{"formula": "orthorhombic CaBiGaB2O7", "sg": "Cmm2", "case": "p-type transport", "xc": "HSE06 + spin-orbit coupling", "peak thermoelectric power factor per relaxation time at 300 K [×10¹⁰ W/(m K² s)]": 7.1, "peak thermoelectric power factor per relaxation time at 600 K [×10¹⁰ W/(m K² s)]": 11, "peak thermoelectric power factor per relaxation time at 900 K [×10¹⁰ W/(m K² s)]": 12}
{"formula": "monoclinic KBeInCl4", "sg": "P2_1/m", "xc": "r2SCAN+rVV10", "distance to the convex hull [meV atom⁻¹]": 0.0, "crystal binding energy relative to isolated atoms [eV per atom]": 3.53, "ρ [g/cm^3]": 2.84}
{"formula": "orthorhombic Sc6Cu2Al", "sg": "Immm", "xc": "r2SCAN", "resistivity–mean free path product along the worst axis [×10⁻¹⁶ Ω m²]": 44.6, "transport spin polarization Pt [%]": 11}
{"formula": "β-magnesium sulfate", "case": "C substituting for O, 8d: 0.12, 0.07, 0.34", "xc": "DD-RSH-CAM", "(2+/1+) CTL above the VBM [eV]": 4.62, "(2+/1+) CTL below the CBM [eV]": 6.22, "(1+/0) CTL above the VBM [eV]": 5.37, "(1+/0) CTL below the CBM [eV]": 5.47, "(0/1-) CTL above the VBM [eV]": 6.28, "(0/1-) CTL below the CBM [eV]": 4.56}
{"formula": "tetragonal AgCd5", "sg": "P4/mmm", "xc": "r2SCAN", "atomic volume [Å³/atom]": 20.8}
{"formula": "monoclinic Au6Zn2Ge", "sg": "C2/m", "xc": "r2SCAN", "resistivity–mean free path product along the worst axis [×10⁻¹⁶ Ω m²]": 13.6}
{"formula": "monoclinic K5Mo4O14F", "sg": "C2/c", "xc": "r2SCAN", "heat of formation [eV per atom]": -2.31}
{"formula": "hexagonal Rh2SbTe2", "sg": "P6_3/mmc", "xc": "r2SCAN+rVV10", "E_exfol [meV Å⁻²]": 42.8, "E_exf [meV atom⁻¹]": 115, "N(EF) of the monolayer [per eV per atom]": 0.42, "work function W of the 2D sheet [eV]": 4.99, "monolayer thickness t (top to bottom atomic plane) [Å]": 5.66}
{"formula": "hexagonal MoSe2(0001)/monoclinic Ba3As14(011) stack", "xc": "r2SCAN+rVV10", "ideal work of separation (W_sep) [J m⁻²]": 0.15, "closest atomic contact across the interface [Å]": 2.99, "interface dipole (ID) [eV]": 0.34}
{"formula": "Ta2Co3Ga", "sg": "P63/mmc", "xc": "r2SCAN", "optical absorption per unit volume of a small spherical particle in water between 400 and 700 nm [μm²/μm³]": 13, "optical absorption per unit volume of a small spherical particle in water between 700 and 1350 nm [μm²/μm³]": 3.9}
{"formula": "rhombohedral Ca2BiSbO6", "sg": "R3", "case": "p-type transport", "xc": "HSE06 + spin-orbit coupling", "absolute Seebeck coefficient S(T = 600 K) at doping level N = 1e+18 cm⁻³ [uV/K]": 757, "absolute Seebeck coefficient S(T = 600 K) at doping level N = 1e+19 cm⁻³ [uV/K]": 559, "absolute Seebeck coefficient S(T = 600 K) at doping level N = 1e+20 cm⁻³ [uV/K]": 361, "absolute Seebeck coefficient S(T = 600 K) at doping level N = 1e+21 cm⁻³ [uV/K]": 163}
{"formula": "Lu2PuO6", "sg": "Immm", "xc": "r2SCAN+U", "distance to the convex hull [meV atom⁻¹]": 63, "ρ [g/cm^3]": 10.6}
{"formula": "hexagonal Cu3Ag", "sg": "P6_3/mmc", "xc": "r2SCAN", "Re(ε) at 633 nm": -11, "imaginary part of the dielectric function at 633 nm": 11}
{"formula": "CoPt5", "sg": "P4/mmm", "xc": "r2SCAN + spin-orbit coupling", "magnetic polarization J (spin only) [T]": 0.52}
{"formula": "orthorhombic Sc6Ru5In", "sg": "Immm", "xc": "r2SCAN", "11 component of the elastic stiffness tensor in Voigt notation [GPa]": 216, "12 component of the elastic stiffness tensor in Voigt notation [GPa]": 91.1, "13 component of the elastic stiffness tensor in Voigt notation [GPa]": 104, "22 component of the elastic stiffness tensor in Voigt notation [GPa]": 219, "23 component of the elastic stiffness tensor in Voigt notation [GPa]": 94.5, "33 component of the elastic stiffness tensor in Voigt notation [GPa]": 219}
{"formula": "orthorhombic Rb2ZnGe", "sg": "Cmcm", "xc": "r2SCAN", "electron DOS mass mde [m_0]": 0.63, "effective density of states at the conduction band edge at 300 K [cm^-3]": 1.3e+19, "energy separation to the next conduction band [eV]": 0.00, "hole effective mass mh* [m_0]": 1.5, "hole DOS mass mdh [m_0]": 1.8, "effective density of states in the valence band at 300 K [cm^-3]": 6.2e+19}
{"formula": "I4mm BaSrTi2O6(110) [perovskite (100)] on Pmc21 InGaN2(100) [wurtzite (11-20)]", "xc": "r2SCAN+rVV10", "ideal work of separation (W_sep) [J m⁻²]": 2.74, "closest atomic contact across the interface [Å]": 1.97, "interface dipole (ID) [eV]": 0.23}
{"formula": "YNbIr2Sb2", "sg": "Pmn21", "xc": "r2SCAN", "remark": "signs depend on the cell's orientation", "piezoelectric strain tensor component d15 [pC/N]": 2.8, "piezoelectric strain tensor component d24 [pC/N]": 1.4, "piezoelectric strain tensor component d31 [pC/N]": 1.2, "piezoelectric strain tensor component d32 [pC/N]": -0.6, "piezoelectric strain tensor component d33 [pC/N]": 0.7}
{"formula": "rhombohedral scandium chloride", "sg": "R-3", "case": "n-type conduction", "xc": "HSE06 + spin-orbit coupling", "absolute Seebeck coefficient S(T = 900 K) at doping level N = 1e+18 cm⁻³ [uV/K]": -855, "absolute Seebeck coefficient S(T = 900 K) at doping level N = 1e+19 cm⁻³ [uV/K]": -657, "absolute Seebeck coefficient S(T = 900 K) at doping level N = 1e+20 cm⁻³ [uV/K]": -458, "absolute Seebeck coefficient S(T = 900 K) at doping level N = 1e+21 cm⁻³ [uV/K]": -257}
{"formula": "tungstenite (tungsten disulfide)", "sg": "P6_3/mmc", "case": "temperature: 300, mass of: S, mass: 67.0", "xc": "Boltzmann equation in r2SCAN+rVV10, with S's mass set to 67", "κl,avg (300 K, BTE, r2SCAN, mass of one element modified) [W/(m K)]": 58.02, "maximum directional κL at 300 K from the r2SCAN phonon Boltzmann transport equation with one element's mass modified [W/(m K)]": 85.47, "r2SCAN BTE phonon thermal conductivity κph in the direction of poorest heat conduction at 300 K, with one element assigned a different mass [W/(m K)]": 3.12, "κL,max/κL,min at 300 K (r²SCAN, BTE, mass of one element modified)": 27.40, "direction-averaged κL at 300 K without isotope scattering (r2SCAN phonon BTE, modified atomic mass for one element) [W/(m K)]": 60.42, "average frequency-normalised phonon broadening at 300 K from Boltzmann transport in r2SCAN with a modified mass for one element [%]": 0.19}
{"formula": "Ta0.59Ti0.31Hf0.1Ox glass", "xc": "r2SCAN+rVV10", "remark": "a learned potential made the glass", "mass density [g/cm^3]": 6.831, "Young's modulus E [GPa]": 102.435, "mean cation coordination number": 5.661, "mean bond length ⟨d⟩ [Å]": 1.968, "energy of formation [eV per atom]": -3.159}
{"formula": "K2MoO4", "sg": "Fd-3m", "xc": "AM05", "theoretical lowest direct band-gap energy E_dir [eV]": 4.669}
{"formula": "triclinic CsSbBrF3", "sg": "P-1", "xc": "r2SCAN", "45 component of the elastic stiffness tensor in Voigt notation [GPa]": 0.1, "46 component of the elastic stiffness tensor in Voigt notation [GPa]": -1.2, "56 component of the elastic stiffness tensor in Voigt notation [GPa]": 1.2}
{"formula": "orthorhombic NaPbIn2Br5", "sg": "Cmc2_1", "xc": "r2SCAN+rVV10", "atomic volume [Å³/atom]": 32.4}
{"formula": "orthorhombic Mn2FeGe3", "sg": "Cmmm", "xc": "r2SCAN", "Drude plasma frequency [eV]": 4.30, "RMS Fermi velocity [×10⁵ m/s]": 5.32, "product of resistivity and mean free path [×10⁻¹⁶ Ω m²]": 16.3, "lowest plasma frequency ωp [eV]": 2.48, "largest principal value of ωp [eV]": 6.17, "ρλ product along the best axis [×10⁻¹⁶ Ω m²]": 9.13}
{"formula": "rhombohedral Y4PdAg2Al", "sg": "R-3m", "xc": "r2SCAN", "remark": "metallic, and in good metals electrons carry most of the heat", "K/μ": 2.50, "longitudinal wave speed cL [km s⁻¹]": 4.30, "shear wave velocity [km s⁻¹]": 2.20, "average elastic wave velocity vm [km s⁻¹]": 2.46, "Debye temperature [K]": 257, "minimum phonon thermal conductivity [W/(m K)]": 0.59}
{"formula": "monoclinic LiGa(NH2)4", "sg": "P2_1", "xc": "r2SCAN+rVV10", "effective mass of electrons [m_0]": 0.46}
{"formula": "triclinic MgMn5Ti(PO4)6", "sg": "P1", "xc": "r2SCAN+U", "magnetization [T]": 0.33}
{"formula": "rhombohedral AuSn2Sb", "sg": "R3m", "xc": "r2SCAN+rVV10", "spectral width of the indefinite-permittivity range [eV]": 0.00, "mean imaginary part of the interband dielectric function from 800 to 2500 nm": 63}
{"formula": "tetragonal SnGeO4", "sg": "I4_1md", "xc": "HSE06", "theoretical VBM–CBM gap [eV]": 3.13}
{"formula": "tetragonal Al2AsP", "sg": "I-42d", "case": "300 K", "xc": "r2SCAN", "a-axis lattice thermal conductivity [W/(m K)]": 46, "phonon thermal conductivity along b [W/(m K)]": 46, "lattice part of the thermal conductivity along c [W/(m K)]": 45}
{"formula": "zircon-type scandium phosphate", "sg": "I4_1/amd", "lab value": "density = 3.71 g/cm³ (pretulite, calculated from X-ray cell)", "xc": "r2SCAN", "ρ [g/cm^3]": 3.70, "decomposition energy ΔEd (compound minus competing phases) [meV atom⁻¹]": -151, "crystal binding energy relative to isolated atoms [eV per atom]": 6.28}